First-principles data

1. YIr2O6 (P-31m), double counting: following, bands: r2scan, kelvin: 600, wavelength: 633: r2SCAN+DMFT at 600 K with a U on the anions, paramagnetic, from the conductivity under 0.5 eV (remark: as a metal, which may be false) DMFT plasma energy from the partial conductivity sum rule with a cutoff of 0.5 eV 1.93 eV
2. Co2Fe5S8 (P-42m), double counting: fixed, bands: r2scan, kelvin: 600, wavelength: 5000: r2SCAN+DMFT at 600 K with no U on the anions and a fixed double counting, paramagnetic, from the conductivity under 0.5 eV DMFT plasma energy from the partial conductivity sum rule with a cutoff of 0.5 eV 3.88 eV